| formula | method | remark | result |
|---|---|---|---|
| Fe68Zr6B26 glass (at.%) | r2SCAN | a learned potential made the glass | harmonic phonon specific heat at 100 K 0.223 kJ/(kg K); harmonic phonon specific heat at 150 K 0.322 kJ/(kg K); harmonic phonon specific heat at 200 K 0.385 kJ/(kg K); harmonic phonon specific heat at 250 K 0.426 kJ/(kg K); harmonic phonon specific heat at 300 K 0.454 kJ/(kg K); harmonic phonon specific heat at 400 K 0.486 kJ/(kg K) |
| amorphous Ga20As44Se36 (at.%) | r2SCAN+rVV10 | a learned potential made the glass | harmonic phonon specific heat at 500 K 0.324 kJ/(kg K); harmonic phonon specific heat at 600 K 0.326 kJ/(kg K) |